* Ag4 Pt1 Sn1 (C2/m, monoclinic): DFT-PBEsol unit-cell volume (Z = 2) 205.6 Å³
* O3 Sc2 (R-3c, rhombohedral): AM05 cell volume (hexagonal axes) 346.9 Å³, number of formula units Z 6, volume per atom 11.56 Å³
* Cd1 Hg1 S2 (Pmn21, orthorhombic): PET-OMat-S (machine-learned potential) cell volume 212.7 Å³, number of formula units Z 2, volume per atom 26.59 Å³
* Ca2MgAg4Cd3 (P-4m2): DFT (r2SCAN) cell volume V (10 atoms) 232.2 Å³, volume per atom 23.22 Å³
* ThCr2Si2-type BaPd2As2 (I4/mmm): rSCAN cell volume 213.5 Å³, number of formula units Z 2
* Ni3 O6 Pt1 (R3, rhombohedral): hybrid DFT (HSE06) conventional cell volume (hexagonal axes, 30 atoms) 292.4 Å³
* alpha-NaMnO2 (C2/m, monoclinic): DFT-PBEsol volume of the conventional unit cell 86.10 Å³, number of atoms in the cell 8
* rock-salt TaN: LAK cell volume (Z = 4) 87.44 Å³, volume per atom 10.93 Å³
* In1 La2 Ni2 (P4/mbm, tetragonal): DFT (r2SCAN) cell volume V (10 atoms) 225.0 Å³, volume per atom 22.50 Å³
* antiperovskite La3InO (Pm-3m): DFT-PBEsol cell volume V 125.8 Å³, number of atoms in the cell 5
* Na3Al3(PO4)4 (C2/c): DFT (r2SCAN) unit cell volume (104 atoms) 1231 Å³, volume per atom 11.84 Å³
* YPt6Cu6 (Immm): DFT (r2SCAN) volume of the unit cell 373.9 Å³, number of formula units Z 2
* CaSc2NbO6 (R32): SevenNet-l3i5 (machine-learned potential) volume of the conventional unit cell (hexagonal axes) 382.5 Å³, number of atoms in the cell 30, volume per atom 12.75 Å³
* Pd3 V4 (P6/mmm, hexagonal): DFT-PBEsol cell volume V (Z = 1) 98.56 Å³
* C1 Si7 (C2/m, monoclinic): r²SCAN-L cell volume 299.7 Å³, number of atoms in the cell 16
* Ag3 La4 Sn1 (I4/mmm, tetragonal): DFT (r2SCAN) unit-cell volume 460.0 Å³, number of formula units Z 2
* As2 Pd1 Pt1 Sr1 (I-4m2, tetragonal): r²SCAN+rVV10 conventional cell volume (10 atoms) 198.5 Å³, volume per atom 19.85 Å³
* Ga1 O1 Sc3 (P63/mmc, hexagonal): DFT (LDA) cell volume (Z = 2) 156.1 Å³
* Cs4 H4 S2 Se1 Te1 (Cm, monoclinic): DFT (r2SCAN) conventional cell volume 830.4 Å³, number of formula units Z 2, volume per atom 34.60 Å³
* Fe1 Mn1 Ni1 (I4mm, tetragonal): PET-OMat-S (machine-learned potential) (remark: not the ground state) unit cell volume (Z = 2) 67.90 Å³
* C1 N1 Ta2 (R3m, rhombohedral): DFT (r2SCAN) cell volume (hexagonal axes) 132.0 Å³, number of formula units Z 3
* Cu8 Ga7 In1 O16 (P1, triclinic): DFT (r2SCAN) unit cell volume 386.2 Å³, number of formula units Z 1
* zinc-blende ZnSe: DFT-PBEsol cell volume V (Z = 4) 179.5 Å³, volume per atom 22.44 Å³
* Cs2 Sn1 Te4 Zr1 (P2/c, monoclinic): r²SCAN+rVV10 volume of the conventional unit cell (16 atoms) 604.0 Å³
* RbK2ReO4 (I-4): DFT (r2SCAN) conventional cell volume 309.5 Å³, number of formula units Z 2, volume per atom 19.34 Å³
* Ce1 Cu1 H1 Si1 (P-3m1, trigonal): DFT (r2SCAN) volume of the unit cell 119.6 Å³, number of formula units Z 2
* Cd3 Se2 Te1 (Cmc21, orthorhombic): PET-OMAD-S (machine-learned potential) unit cell volume 721.6 Å³, number of atoms in the cell 24, volume per atom 30.07 Å³
* Mn1 O8 Sn1 Ta2 (C2/m, monoclinic): DFT-PBE volume of the unit cell 364.8 Å³, number of atoms in the cell 24
* Cd1 Na1 O4 P1 (I-4, tetragonal): WC conventional cell volume 218.6 Å³, number of atoms in the cell 14
* Ba2 F2 O2 Pt1 (I4/mmm, tetragonal): DFT (r2SCAN) volume of the unit cell 243.4 Å³, number of formula units Z 2
* Ge6Si5C (P3m1): DFT-PBEsol unit cell volume (12 atoms) 236.8 Å³
* K2 Pd3 Te4 (Fmmm, orthorhombic): PBEsol+SOC cell volume V (36 atoms) 1039 Å³, volume per atom 28.86 Å³